Calculated properties

Compound & Symmetry & Method & net magnetic moment μ [μB per atom] \\
\hline
Co₃RhSi₂ & P3̄m1 & r2SCAN meta-GGA & 0.69 \\
In₂MnSnS₄ & I4̄2m & r2SCAN meta-GGA & 0.00 \\
Ta2VPtN & P4/mmm & r2SCAN meta-GGA & 0.00 \\
FeV2TeSe5 & Cm & vdW-DF2 & 0.22 \\
Rb₂CdO₂ & P2/c & r2SCAN meta-GGA & 0.00 \\
K₂Pa(PO₄)₂ & P3̄ & r2SCAN meta-GGA & 0.08 \\
FeCo₃ & Imma & r2SCAN meta-GGA & 2.14 \\
KHg₄SbTe₃ & P4̄3m & r2SCAN+rVV10 & 0.00 \\
VFeP & Pnma & r2SCAN meta-GGA & 0.00 \\
CsCl-type uranium monoarsenide & - & mTASK & 1.49 \\
Ba₂NpTiS₆ & Fm3̄m & r2SCAN+rVV10 & 0.30 \\
Y₄ZrIr₂ & C2/c & r2SCAN meta-GGA & 0.00 \\
Ba₂CeFe₂O₆ & R3̄m & r2SCAN+U & 0.00 \\
V3O5F & P21 & r2SCAN+U & 0.44 \\
NiSn₂Te₂F₂ & P4̄m2 & r2SCAN meta-GGA & 0.00 \\
Li₄AlOsO₆ & C2 & r2SCAN meta-GGA & 0.00 \\